When Ba2RuO2Se2 (space group No. 12) is calculated with r2SCAN, the entropy of lattice vibrations at 50 K is 28.0 J/(mol K), the entropy of lattice vibrations at 100 K is 83.3 J/(mol K), the entropy of lattice vibrations at 200 K is 170.1 J/(mol K), the entropy of lattice vibrations at 298 K is 231.0 J/(mol K), the entropy of lattice vibrations at 600 K is 345.8 J/(mol K) and the entropy of lattice vibrations at 1000 K is 433.3 J/(mol K). We ran PBEsol+DMFT at 600 K on Y5Mo2O12 (space group No. 12) and found that its magnetic-ion character at the poorer band edge in DMFT, set to 0 if gapless or if a wide band determines the gap is 0.00 % and its electronic heat capacity coefficient by DMFT is 48 mJ/(mol K²). We ran PBEsol+DMFT on Y2Co2IrRh (space group No. 12) (remark: not the ground state) and found that its coefficient of the T-linear term in the electronic heat capacity is 19.332 mJ/(mol K²). We ran r2SCAN on Ag3Zr2F14 (space group No. 2) and found that its CV at 50 K is 112 J/(mol K), its CV at 100 K is 228 J/(mol K), its CV at 200 K is 355 J/(mol K), its CV at 298 K is 408 J/(mol K), its CV at 600 K is 454 J/(mol K) and its CV at 1000 K is 467 J/(mol K). When Sr2CuO3 (distrontium cuprate) (space group No. 71) (uniaxial [001] strain of -2%) is calculated with PBEsol+DMFT (remark: doubtful: the run may have ended in a false, metastable or unconverged electronic or spin state), the coefficient of the T-linear term in the electronic heat capacity is 2.490 mJ/(mol K²). When Mn3Fe4Co2Ni (space group No. 47) is calculated with PBEsol+DMFT, the coefficient of the T-linear term in the electronic heat capacity is 79.88 mJ/(mol K²). When RhCu (space group No. 221) is calculated with PBEsol+DMFT, the coefficient of the T-linear term in the electronic heat capacity is 15.486 mJ/(mol K²). We ran r2SCAN+rVV10 on amorphous As0.17Te0.13Se0.58S0.12 (remark: a learned potential made the glass) and found that its vibrational entropy at 300 K is 5.21 k_B per atom and its zero-point vibrational energy is 25.8 meV per atom.